Computed values

r2SCANh predicts that In16Ga15Si2P31 [Pm] has an enthalpy of formation of -0.4 eV per atom.
DFT-r2SCAN gives stannite CuZn2InS4 [I-42m] (at 600 K) a frequency ω at which the normalized cumulative κL reaches 50% of 42 cm-1 and a frequency ω at which the normalized cumulative κL reaches 90% of 79 cm-1.
MACE-MPA-0 (machine-learned potential) predicts that Rb2Ga2SiGe [P-6m2, No. 187] ((0001) biaxial strain, ε = +3%) has a cell volume per atom of 31 Å³/atom.
r2SCAN+U gives Sr4NiTaO8 [Cmmm, No. 65] a Pugh ratio (K/G) of 2.33, a longitudinal wave velocity of 5.71 km/s, a shear-wave speed cs of 2.98 km/s, a Debye velocity of 3.34 km/s, a Debye temperature of 415 K and an amorphous limit of the lattice thermal conductivity of 1.1 W m⁻¹ K⁻¹.
r2SCAN+rVV10 predicts that C2H6BaN4O5 [P21/c, No. 14] has an elastic stiffness constant C46 of -0.1 GPa.
DFT-r2SCAN gives La5Co2Zn2 [Cmce] an intraband plasma frequency of 2.19 eV, an RMS Fermi velocity of 2.68 ×10⁵ m/s, a λ × ρ0 of 29.8 ×10⁻¹⁶ Ω m², a minimum plasma energy ħω_p of 2.12 eV, a max. plasma freq. of 2.24 eV and a resistivity × MFP along the best axis of 28.3 ×10⁻¹⁶ Ω m².
r2SCAN+rVV10 with HSE06 band edges predicts that Pt (111)/ScAlO3 (100) (remark: this method failed a lab check: a barrier's change between two metals on one substrate) has a Schottky barrier height for electrons of 3.15 eV and a Schottky barrier height for holes of 3.38 eV.
CHGNet 0.3.0 (machine-learned potential) gives NaLi2MoO4 [P-421m, No. 113] a max. Γ phonon freq. (computed cell) of 828.7 cm-1.
DFT-r2SCAN gives BaSrSn4 [P2/m, No. 10] a ρ × λ (worst axis) of 586 ×10⁻¹⁶ Ω m².
r2SCAN+rVV10 gives NaInSb2 [P21, No. 4] a crystallographic density Dx of 4.89 g/cc, a formation energy with respect to competing phases of 58 meV atom⁻¹ and a cohesive energy of 2.60 eV per atom.
SG4 gives TiZrW2N4 [Amm2, No. 38] an enthalpy of formation of -1.1 eV per atom.
r2SCAN+rVV10 gives Tl4GaBr5 [I4/mmm] a cell volume per atom of 35 Å³/atom.
r2SCAN+rVV10 predicts that amorphous Si69Ca31 oxynitride with 45% N (remark: a learned potential made the glass) has a harmonic phonon specific heat at 500 K of 0.914 J/g·K and a harmonic phonon specific heat at 600 K of 0.968 J/g·K.
DFT-r2SCAN gives Mn4Co3 [R-3, No. 148] an incompressibility of 170 GPa.
r2SCAN with HSE06 band edges predicts that a C_O center in alpha-PbO2-type GeO2 (growth conditions most conducive to defect formation) (remark: further charges may be stable) has a formation energy E_f of the defect with charge +1 for a Fermi level at the top of the valence band of 2.09 eV, a formation energy E_f of the defect with charge 0 for a Fermi level at the top of the valence band of 4.37 eV and a formation energy E_f of the defect with charge -1 for a Fermi level at the top of the valence band of 7.45 eV.
DFT-r2SCAN predicts that Co2NiMgN [P4/mmm, No. 123] has a minimum optical phonon frequency ω_min at the Γ point (imaginary modes negative) of 170.1 cm-1.
DFT-HSE06 predicts that AuCrS2 [R3m, No. 160] has a theoretical minimum vertical gap between the valence and conduction bands of 2.25 eV and a theoretical Eg (with SOC) of 1.64 eV.
r2SCAN+rVV10 predicts that α-Rb2Te has an elastic stiffness constant C44 of 4.8 GPa, an elastic stiffness constant C55 of 7.1 GPa and an elastic stiffness constant C66 of 7.4 GPa.
r2SCAN+rVV10 gives Cu2TcCl6 [R-3] a hull distance of 0.0 meV atom⁻¹, a cohesive energy of 3.42 eV per atom and a crystallographic density Dx of 3.82 g/cc.
DFT-r2SCAN gives CoCu3Ga6 [P3m1, No. 156] an elastic stiffness constant C11 of 189 GPa, an elastic stiffness constant C12 of 92.3 GPa, an elastic stiffness constant C13 of 53.5 GPa, an elastic stiffness constant C33 of 278 GPa, an elastic stiffness constant C44 of 52.3 GPa and an elastic stiffness constant C14 of 9.2 GPa.
r2SCAN with HSE06 band edges gives an O_i center in Ba4PtTi2O10 [Cmce, No. 64] (remark: further charges may be stable) a zero-phonon line for hole capture in charge state -2 of 1.94 eV, a Franck–Condon shift for hole capture at charge -2 of 0.78 eV, an average vibrational quantum for hole capture by a center of charge -2 of 32 meV, a Huang–Rhys factor S (lower bound, hole capture, q = -2) of 24.1, a classical NMP hole-capture barrier (initial charge state -2) of 0.44 eV and a photoluminescence peak energy for radiative recombination of a valence-band hole with the defect in charge state -2 of 1.17 eV.
DD-RSH-CAM predicts that an O_i center in CaPdP2O7 [Imma, No. 74] (remark: further charges may be stable) has an acceptor ionization energy (0/−1) of 1.44 eV and a (0/−1) CTL below the CBM of 3.60 eV.
r2SCAN shifted to the HSE06 gap gives SrBi2TiO6 [R3, No. 146] a n∞ of 2.31, an electronic dielectric constant of 5.34, a real part of the complex refractive index at 589 nm of 2.42, a Δn (long-wavelength limit) of 0.121, a birefringence at a wavelength of 589 nm of 0.150 and an Abbe number (νd) of 17.
r2SCAN+U and HSE06 gives K2CoV2O7 [P-421m, No. 113] an elastic stiffness constant C11 of 80.0 GPa, an elastic stiffness constant C12 of 39.8 GPa, an elastic stiffness constant C13 of 27.4 GPa, an elastic stiffness constant C33 of 47.0 GPa, an elastic stiffness constant C44 of 16.5 GPa and an elastic stiffness constant C66 of 25.7 GPa.
r2SCAN + SOC gives Cu2CdSnTeSe3 [Cm, No. 8] (remark: The undoped crystal's own electrons and holes change the coefficient by 10 μV/K or more up to 10¹⁹ per cm³ at 300 K, up to 10²⁰ at 600 K and up to 10²⁰ at 900 K, and the second set's often at heavier doping and lower temperature too. Those values, of which some even have their sign reversed, hang on the gap, and on giving electrons and holes the same relaxation time. r2SCAN usually makes a gap too narrow. HSE06 gives these bands a gap of 0.53 eV) a ratio of electrical conductivity to relaxation time along the highest-conductivity axis at 300 K without doping of 0.52 ×10¹⁸ per Ω m s, a ratio of electrical conductivity to relaxation time along the highest-conductivity axis at 600 K without doping of 1.6 ×10¹⁸ per Ω m s, a ratio of electrical conductivity to relaxation time along the highest-conductivity axis at 900 K without doping of 3.5 ×10¹⁸ per Ω m s, an undoped electrical conductivity over relaxation time along the second principal axis at 300 K of 0.49 ×10¹⁸ per Ω m s, an undoped electrical conductivity over relaxation time along the second principal axis at 600 K of 1.6 ×10¹⁸ per Ω m s and an undoped electrical conductivity over relaxation time along the second principal axis at 900 K of 3.3 ×10¹⁸ per Ω m s.
DFT-r2SCAN gives Hf2Al3C4 [P63/mmc, No. 194] a volume-specific absorption cross-section σ_abs/V of a small sphere in H₂O (400–700 nm) of 12 μm²/μm³ and a volume-specific absorption cross-section σ_abs/V of a small sphere in H₂O (700–1350 nm) of 13 μm²/μm³.
HSE06+D3(BJ) gives InGa5TeSe5 [Cm, No. 8] a theoretical band gap Eg of 1.5 eV.
DFT-r2SCAN gives ScRhGa3 [Pm-3m, No. 221] a N_3d(EF) of Sc in states/(eV·Sc atom) of 0.60, a N_4d(EF) of Rh in states/(eV·Rh atom) of 0.56, a N_4s(EF) of Ga in states/(eV·Ga atom) of 0.062 and a N_4p(EF) of Ga in states/(eV·Ga atom) of 0.21.
DFT-r2SCAN gives Mn3Ni5 [Cmmm] a mean imaginary dielectric constant ε₂ due to interband transitions at wavelengths of 800 to 2500 nm of 39.
r2SCAN+rVV10 predicts that Ga3Se4 [P-43m, No. 215] has an intraband plasma frequency of 3.58 eV, an RMS Fermi velocity of 5.91 ×10⁵ m/s and a λ × ρ0 of 23.2 ×10⁻¹⁶ Ω m².
DFT-HSE06 predicts that a Zr_Ti center in amorphous titanium-oxygen (33.3 at.% Ti and 66.7 at.% O) (remark: this method failed its lab check; a learned potential made the glass) has a site-to-site spread (1σ) of the (+1/0) transition level above the valence band maximum of 0.17 eV.
MACE-MPA-0 (machine-learned potential) gives CaInBr3 [Cmcm, No. 63] an enthalpy of formation of -1.7 eV per atom.